Formula  Space group  Method  Calculated smallest direct gap from G0W0 with spin-orbit coupling [eV]  Calculated minimum direct gap minus fundamental gap from G0W0 with spin-orbit coupling [eV]
Ga3Al2O6(AsO4)  C2/m  G₀W₀@r2SCAN (with r2SCAN's spin-orbit coupling added)  6.13  0.00
Hf2Os4SiSn  P4/mmm  G₀W₀@r2SCAN (with r2SCAN's spin-orbit coupling added)  0.75  0.26
Mg2ZnAs2  P3m1  G₀W₀@r2SCAN (with r2SCAN's spin-orbit coupling added)  1.60  0.26
BGaP2  I-42d  G₀W₀@r2SCAN (with r2SCAN's spin-orbit coupling added)  1.91  0.13